First-principles data

Q: What does r²SCAN+U give for potassium sodium manganese oxide (KNaMn2O4) (space group Pm)?
A: The cell volume is 98.56 Å³ and the number of atoms in the cell is 8.

Task: estimate the r²SCAN result for SnPbSe2 (space group P4/mmm).
Answer: cell volume V 113.7 Å³ and number of atoms in the cell 4

Q: What does r²SCAN give for tin germanide (Sn2Ge) (space group I41/amd)?
A: The cell volume is 371.5 Å³ and the number of formula units Z is 4.

Q: What does r²SCAN+D3(BJ) give for ZrHf2S3Se3 (space group P3m1)?
A: The cell volume V is 213.8 Å³ and the number of formula units Z is 1.